Computed values

Cu2TlTe2 [I4/mmm]; r2SCAN; cell volume: 251.2 Å³; number of atoms in the cell: 10; volume per atom: 25.12 Å³
Ga2ScFeO6 [R3]; r²SCAN+U; cell volume (hexagonal axes): 308.4 Å³; number of formula units Z: 3
AlCd2AgTe4 [I-42m]; HSE06; cell volume: 528.8 Å³; number of atoms in the cell: 16
CuCa2Ge6 [Amm2]; r2SCAN; cell volume (18 atoms): 366.7 Å³